DFT (PBEsol) gives In3GaAlAs5 in Cm a conventional cell volume of 517.0 Å³ and a number of formula units Z of 2.
DFT (LDA) predicts that YGaO3 in I4/mcm has a unit cell volume (20 atoms) of 214.7 Å³ and a volume per atom of 10.73 Å³.